Calculated properties

| crystal | space group | case | theory | result |
|---|---|---|---|---|
| wolframite-type TaScO4 | - | carriers: electrons | HSE06 hybrid DFT | minimum eigenvalue of the electron effective mass tensor at the HSE06 level 2.22 m₀; effective mass m* of electrons along the axis of largest mass from the HSE06 hybrid functional 2.53 m₀; assured electron density-of-states effective mass (HSE06) 2.52 m₀; HSE06 conduction-band complexity factor 3.3; assured electron complexity factor (HSE06) 1.6; minimum vertical separation between the two lowest conduction bands near the CBM (HSE06) 0.01 eV |
| CoBrF | #12 | - | HSE06 hybrid DFT | calculated electronic band gap 3.62 eV |